First-principles data

Q: What does PBE+D3(BJ) give for Sb<sub>2</sub>OTe<sub>2</sub> (space group P4/nmm)?
A: The unit-cell volume is 257.0 Å³ and the number of atoms in the cell is 10.

Task: estimate the DFT (r2SCAN) result for KAcMo2O8 (space group I-4).
Answer: unit-cell volume 372.5 Å³ and number of formula units Z 2

Q: What does DFT (r2SCAN) give for mercuric oxide (space group P6<sub>3</sub>mc)?
A: The unit-cell volume (Z = 10) is 348.6 Å³.

Task: estimate the DFT (r2SCAN) result for Bi<sub>3</sub>Sb<sub>2</sub>Se (space group Immm).
Answer: unit-cell volume (12 atoms) 371.0 Å³

Task: estimate the r2SCAN+rVV10 result for Cs<sub>2</sub>Hg<sub>3</sub>Te<sub>4</sub> (space group Pnma).
Answer: unit-cell volume (36 atoms) 1446 Å³

Task: estimate the DFT (r2SCAN) result for Ca<sub>2</sub>AuO<sub>2</sub>Cl (space group R-3m).
Answer: unit-cell volume (hexagonal axes, Z = 3) 339.8 Å³ and volume per atom 18.88 Å³

Task: estimate the PET-OMAD-S+D3(BJ) (machine-learned potential) result for CuHg<sub>2</sub>AlTe<sub>4</sub> (space group Pmn2<sub>1</sub>).
Answer: unit-cell volume (Z = 2) 470.7 Å³

Task: estimate the Stillinger-Weber (force field) result for ordered Cd<sub>0.5</sub>Hg<sub>0.5</sub>Te (space group Pmn2<sub>1</sub>).
Answer: unit-cell volume (8 atoms) 270.7 Å³ and volume per atom 33.84 Å³

Q: What does PET-MAD-S 1.6 (machine-learned potential) give for Pt4SiGe3 (space group Pm)?
A: The unit-cell volume (8 atoms) is 129.0 Å³ and the volume per atom is 16.13 Å³.

Task: estimate the DFT (PBEsol) result for CsRbAg2BrCl3 (space group Cm).
Answer: unit-cell volume 495.8 Å³, number of atoms in the cell 16 and volume per atom 30.99 Å³

Q: What does r2SCAN+rVV10 give for Sm6Ni15Sb10 (space group P63/m)?
A: The unit-cell volume is 1122 Å³, the number of formula units Z is 2 and the volume per atom is 18.09 Å³.

Task: estimate the MACE-MPA-0 (machine-learned potential) result for InAl<sub>4</sub>As<sub>4</sub>Sb (space group Imm2).
Answer: unit-cell volume 513.7 Å³, number of formula units Z 2 and volume per atom 25.69 Å³